Calculations on the magnesium-magnesium pair (Mg(Hf)–Mg(Hf)) in ferroelectric orthorhombic HfO2 with r²SCAN (remark: the host may rearrange around Mg_Hf–Mg_Hf(0); the host may rearrange around Mg_Hf(0)) yield a binding energy Eb (isolated defects minus complex) for Mg(Hf)⁰ + Mg(Hf)⁰ ⇌ (Mg(Hf)–Mg(Hf))⁰ of 1.38 eV.